NpBr4 in P2/c; r2SCAN+rVV10; mean Bader charge (Np) 2.12 e; mean Bader charge (Br) -0.53 e
LaMoF6 in C2/m; r2SCAN+U; mean Bader charge (La) 2.43 e; mean Bader charge (Mo) 2.18 e; mean Bader charge (F) -0.77 e
SrBr2O6 in Cc; DFT-r2SCAN; mean Bader charge (Sr) 1.72 e; mean Bader charge (Br) 2.16 e; mean Bader charge (O) -1.01 e
PdRh3Ti8 in P4/mmm; DFT-r2SCAN; mean Bader charge (Rh) -1.61 e; mean Bader charge (Pd) -1.45 e
WIr2 in Pnma; DFT-r2SCAN; mean Bader charge (W) 1.17 e; mean Bader charge (Ir) -0.59 e
CsPbC2O6 in C2/c; DFT-r2SCAN; mean Bader charge (Cs) 0.91 e; mean Bader charge (Pb) 1.75 e; mean Bader charge (C) 2.35 e; mean Bader charge (O) -1.23 e
BiAg5S4 in Immm; DFT-r2SCAN; mean Bader charge (Ag) 0.41 e; mean Bader charge (Bi) 1.38 e; mean Bader charge (S) -0.85 e
Ir3RhCr4 in Pmma; DFT-r2SCAN; mean Bader charge (Cr) 0.91 e; mean Bader charge (Rh) -0.63 e; mean Bader charge (Ir) -1.01 e
Ca3Sr5Ba4 in P-1; DFT-r2SCAN; mean Bader charge (Ba) 0.37 e; mean Bader charge (Sr) 0.36 e; mean Bader charge (Ca) -1.03 e
Zn2AuSrSi in I4mm; DFT-r2SCAN; mean Bader charge (Sr) 1.41 e; mean Bader charge (Au) -1.18 e; mean Bader charge (Zn) 0.18 e; mean Bader charge (Si) -0.57 e
AlCsCl4 in Pnma; r2SCAN+rVV10; mean Bader charge (Cs) 0.90 e; mean Bader charge (Al) 2.46 e; mean Bader charge (Cl) -0.84 e
AmLiCl4 in I4_1/a; DFT-r2SCAN; mean Bader charge (Li) 0.91 e; mean Bader charge (Am) 2.06 e; mean Bader charge (Cl) -0.74 e